DFT results

compound, symmetry, theory, result
VMnB4 (vanadium manganese boride), P6/mmm, r²SCAN, unit cell volume (6 atoms) 46.56 Å³; volume per atom 7.760 Å³
zinc-blende HgSe, -, r²SCAN, unit cell volume 237.5 Å³; number of formula units Z 4; volume per atom 29.69 Å³
Hg3S2Te, P3m1, optB88-vdW+U, conventional cell volume (6 atoms) 179.7 Å³
Ag2Al2SnS6 (silver aluminum tin sulfide), C2/m, r²SCAN, unit-cell volume (22 atoms) 484.9 Å³; volume per atom 22.04 Å³